First-principles data

r2SCAN with HSE06 band edges gives Er on Ag's site in Ag2MgSiSe3S [Cm] (in the growth that favours it most) (remark: further charges may be stable) an E_f(q = +2, E_F = E_VBM) of 0.54 eV, an E_f(q = +1, E_F = E_VBM) of 2.00 eV and an E_f(q = 0, E_F = E_VBM) of 2.99 eV. r2SCAN with HSE06 band edges predicts that the magnesium vacancy in tetragonal MgBeSi₂P₄ [I4̄, no. 82] (Δμ at the growth limit of lowest defect ΔH_f) (remark: further charges may be stable) has an E_f(q = +3, E_F = E_VBM) of 0.74 eV, an E_f(q = +2, E_F = E_VBM) of 1.10 eV, an E_f(q = +1, E_F = E_VBM) of 2.01 eV, an E_f(q = 0, E_F = E_VBM) of 2.55 eV, an E_f(q = -1, E_F = E_VBM) of 3.25 eV and an E_f(q = -2, E_F = E_VBM) of 4.53 eV. r2SCAN with HSE06 band edges gives Hf vacancy in HfTi3O8 [P-1] (in the growth that favours it most) an E_f(q = +2, E_F = E_VBM) of 4.09 eV, an E_f(q = +1, E_F = E_VBM) of 4.97 eV, an E_f(q = 0, E_F = E_VBM) of 5.97 eV, an E_f(q = -1, E_F = E_VBM) of 7.57 eV, an E_f(q = -3, E_F = E_VBM) of 11.14 eV and an E_f(q = -4, E_F = E_VBM) of 12.47 eV. r2SCAN with HSE06 band edges gives the nitrogen vacancy in cubic platinum pernitride [Pa3̄, no. 205] (Δμ from equilibrium with the host's decomposition products) (remark: further charges may be stable) an E_f(q = +1, E_F = E_VBM) of 1.87 eV, an E_f(q = 0, E_F = E_VBM) of 2.64 eV and an E_f(q = -1, E_F = E_VBM) of 3.99 eV. r2SCAN with HSE06 band edges predicts that the platinum vacancy in rhombohedral KPt₂S₃ [R3̄m, no. 166] (Wyckoff 9e, fractional coordinates (0.5, 0, 0), defect formation energy minimized over allowed chemical potentials) (remark: further charges may be stable) has an E_f(q = +2, E_F = E_VBM) of 0.45 eV, an E_f(q = 0, E_F = E_VBM) of 1.41 eV and an E_f(q = -2, E_F = E_VBM) of 3.69 eV. r2SCAN with HSE06 band edges gives the zinc vacancy in tetragonal zinc diarsenide [P4₃2₁2, no. 96] (Δμ at the growth limit of lowest defect ΔH_f) (remark: further charges may be stable) an E_f(q = 0, E_F = E_VBM) of 2.46 eV, an E_f(q = -1, E_F = E_VBM) of 2.68 eV and an E_f(q = -2, E_F = E_VBM) of 3.17 eV. r2SCAN with HSE06 band edges gives substitutional carbon on the oxygen site in bismuth platinate pyrochlore (Wyckoff position 48f (0.42, 0.12, 0.12), chemical potentials set by the host's decomposition products) (remark: further charges may be stable) an E_f(q = 0, E_F = E_VBM) of 6.00 eV, an E_f(q = -1, E_F = E_VBM) of 7.21 eV and an E_f(q = -2, E_F = E_VBM) of 9.62 eV. r2SCAN with HSE06 band edges predicts that the zinc vacancy in trigonal Mg₂ZnO₃ [P3̄m1, no. 164] (Δμ at the growth limit of lowest defect ΔH_f) has an E_f(q = +2, E_F = E_VBM) of 3.63 eV, an E_f(q = -1, E_F = E_VBM) of 4.58 eV and an E_f(q = -2, E_F = E_VBM) of 5.71 eV. r2SCAN+rVV10 with HSE06 band edges predicts that the oxygen vacancy in trigonal CaBr₂·6H₂O [P321, no. 150] (Wyckoff position 3f (0.8, 0, 0.5), growth conditions most favorable for the defect) (remark: further charges may be stable) has an E_f(q = 0, E_F = E_VBM) of 1.76 eV. r2SCAN with HSE06 band edges predicts that a zinc antisite on the vanadium site in alpha-zinc pyrovanadate [C2/c, no. 15] (Δμ at the growth limit of lowest defect ΔH_f) (remark: further charges may be stable) has an E_f(q = -3, E_F = E_VBM) of 11.66 eV. r2SCAN with HSE06 band edges predicts that the tellurium vacancy in hexagonal Bi₃(TeO₆)(BO₃) [P6₃, no. 173] (Δμ at the growth limit of lowest defect ΔH_f) has an E_f(q = +4, E_F = E_VBM) of 3.38 eV, an E_f(q = +3, E_F = E_VBM) of 4.24 eV, an E_f(q = +1, E_F = E_VBM) of 6.12 eV, an E_f(q = -1, E_F = E_VBM) of 7.81 eV, an E_f(q = -2, E_F = E_VBM) of 9.37 eV and an E_f(q = -3, E_F = E_VBM) of 11.21 eV. r2SCAN+rVV10 with HSE06 band edges gives Zr on Sc's site in Sc3GaTe6 [Cmc21] (site 4a at 0 0.09 0, in the growth that favours it most) (remark: further charges may be stable) an E_f(q = +1, E_F = E_VBM) of -0.38 eV and an E_f(q = 0, E_F = E_VBM) of 0.64 eV. r2SCAN+rVV10 with HSE06 band edges predicts that interstitial O in PtO2 [P63mc] (in equilibrium with the phases into which the crystal would decompose) (remark: further charges may be stable) has an E_f(q = 0, E_F = E_VBM) of 2.29 eV. r2SCAN+rVV10 with HSE06 band edges gives the calcium vacancy in hexagonal CaAs [P6̄2m, no. 189] (3g (0.65, 0, 0.5), in the defect's most favourable growth limit) (remark: further charges may be stable) an E_f(q = -1, E_F = E_VBM) of 1.81 eV and an E_f(q = -2, E_F = E_VBM) of 2.27 eV. r2SCAN with HSE06 band edges gives a molybdenum antisite on the erbium site in monoclinic ErMoO₄F [P2₁/c, no. 14] (Δμ at the growth limit of lowest defect ΔH_f) (remark: further charges may be stable) an E_f(q = -3, E_F = E_VBM) of 17.57 eV. r2SCAN with HSE06 band edges predicts that Cd on Si's site in α-quartz SiO2 [P3221] (in the growth that favours it most) (remark: further charges may be stable) has an E_f(q = -1, E_F = E_VBM) of 7.65 eV and an E_f(q = -2, E_F = E_VBM) of 11.96 eV. r2SCAN with HSE06 band edges gives substitutional lithium on the calcium site in monoclinic CaGe₄O₉ [C2, no. 5] (Δμ at the growth limit of lowest defect ΔH_f) an E_f(q = +2, E_F = E_VBM) of 1.74 eV, an E_f(q = 0, E_F = E_VBM) of 2.22 eV and an E_f(q = -1, E_F = E_VBM) of 3.82 eV. r2SCAN with HSE06 band edges gives the silver vacancy in tetragonal AgZnVO₄ [I4̄, no. 82] (Δμ from equilibrium with the host's decomposition products) (remark: further charges may be stable) an E_f(q = 0, E_F = E_VBM) of 1.14 eV and an E_f(q = -1, E_F = E_VBM) of 2.38 eV. r2SCAN+rVV10 with HSE06 band edges gives interstitial H in GeSb4S7 [P21/m] (in the growth that favours it most) an E_f(q = +1, E_F = E_VBM) of 0.21 eV and an E_f(q = -1, E_F = E_VBM) of 2.33 eV. r2SCAN+rVV10 with HSE06 band edges predicts that substitutional magnesium on the gallium site in chalcopyrite silver gallium selenide [I4̄2d, no. 122] (Δμ at the growth limit of lowest defect ΔH_f) has an E_f(q = 0, E_F = E_VBM) of 1.01 eV and an E_f(q = -1, E_F = E_VBM) of 1.06 eV. r2SCAN with HSE06 band edges gives P on Si's site in Li2MgSi [P-43m] (in the growth that favours it most) an E_f(q = +1, E_F = E_VBM) of 0.45 eV and an E_f(q = 0, E_F = E_VBM) of 0.92 eV. r2SCAN with HSE06 band edges gives substitutional erbium on the palladium site in orthorhombic Ta₂Pd₃Se₈ [Pbam, no. 55] (4g (0.14, 0.28, 0), in the defect's most favourable growth limit) an E_f(q = +1, E_F = E_VBM) of 1.02 eV and an E_f(q = 0, E_F = E_VBM) of 1.85 eV. r2SCAN with HSE06 band edges predicts that interstitial oxygen in brannerite-type zinc metavanadate (Δμ at the growth limit of lowest defect ΔH_f) has an E_f(q = +4, E_F = E_VBM) of -0.88 eV, an E_f(q = +3, E_F = E_VBM) of -0.74 eV, an E_f(q = +1, E_F = E_VBM) of 1.10 eV, an E_f(q = 0, E_F = E_VBM) of 2.48 eV, an E_f(q = -1, E_F = E_VBM) of 5.77 eV and an E_f(q = -2, E_F = E_VBM) of 7.81 eV. r2SCAN with HSE06 band edges gives the silicon vacancy in tetragonal GeSiS₄ [I4̄, no. 82] (Δμ at the growth limit of lowest defect ΔH_f) (remark: further charges may be stable) an E_f(q = -3, E_F = E_VBM) of 10.89 eV and an E_f(q = -4, E_F = E_VBM) of 14.93 eV. r2SCAN+rVV10 with HSE06 band edges predicts that substitutional bromine on the sulfur site in monoclinic bismuth disulfide [C2/m, no. 12] (4i site at (0.16, 0, 0.84), under the growth conditions most favorable for the defect) has an E_f(q = +1, E_F = E_VBM) of -0.02 eV, an E_f(q = 0, E_F = E_VBM) of 1.62 eV and an E_f(q = -1, E_F = E_VBM) of 2.52 eV. r2SCAN with HSE06 band edges predicts that the silicon vacancy in tetragonal Cu₂MgSiS₄ [I4̄2m, no. 121] (Δμ at the growth limit of lowest defect ΔH_f) has an E_f(q = +1, E_F = E_VBM) of 3.77 eV and an E_f(q = -4, E_F = E_VBM) of 11.52 eV. r2SCAN with HSE06 band edges predicts that the barium vacancy in orthorhombic Ba₄MgSi₂N₆ [Fddd, no. 70] (16g (0.12, 0.12, 0.47), in the defect's most favourable growth limit) (remark: further charges may be stable) has an E_f(q = -1, E_F = E_VBM) of 4.26 eV and an E_f(q = -2, E_F = E_VBM) of 4.97 eV. r2SCAN with HSE06 band edges gives O vacancy in Ge2SiO6 [C2/c] (site 8f at 0.25 0.05 0.71, in the growth that favours it most) (remark: further charges may be stable) an E_f(q = +2, E_F = E_VBM) of -2.85 eV and an E_f(q = 0, E_F = E_VBM) of 0.36 eV. r2SCAN with HSE06 band edges predicts that N on O's site in AlSnSbO6 [P-31c] (in the growth that favours it most) (remark: further charges may be stable) has an E_f(q = +3, E_F = E_VBM) of 0.66 eV, an E_f(q = +2, E_F = E_VBM) of 0.99 eV, an E_f(q = +1, E_F = E_VBM) of 2.22 eV, an E_f(q = 0, E_F = E_VBM) of 3.42 eV and an E_f(q = -1, E_F = E_VBM) of 6.45 eV. r2SCAN with HSE06 band edges predicts that the yttrium vacancy in orthorhombic Y₂ZnS₄ [Pnma, no. 62] (4c site at fractional coordinates (0.23, 0.25, 0.49), growth optimized for forming this defect) has an E_f(q = +3, E_F = E_VBM) of 1.49 eV, an E_f(q = +1, E_F = E_VBM) of 2.17 eV, an E_f(q = 0, E_F = E_VBM) of 3.68 eV, an E_f(q = -1, E_F = E_VBM) of 4.85 eV, an E_f(q = -2, E_F = E_VBM) of 5.74 eV and an E_f(q = -3, E_F = E_VBM) of 7.20 eV. r2SCAN with HSE06 band edges predicts that substitutional nitrogen on the oxygen site in cubic yttrium oxide [Ia3̄, no. 206] (Δμ at the growth limit of lowest defect ΔH_f) has an E_f(q = +3, E_F = E_VBM) of -2.27 eV, an E_f(q = +2, E_F = E_VBM) of -1.15 eV, an E_f(q = 0, E_F = E_VBM) of 2.06 eV and an E_f(q = -1, E_F = E_VBM) of 4.51 eV. r2SCAN with HSE06 band edges gives substitutional iron on the germanium site in triclinic CaGe₂O₅ [P1̄, no. 2] (Wyckoff site 1b, x = 0, y = 0, z = 0.5, growth conditions minimizing the defect formation energy) an E_f(q = +1, E_F = E_VBM) of -0.16 eV, an E_f(q = 0, E_F = E_VBM) of 1.10 eV, an E_f(q = -1, E_F = E_VBM) of 3.43 eV and an E_f(q = -2, E_F = E_VBM) of 8.23 eV.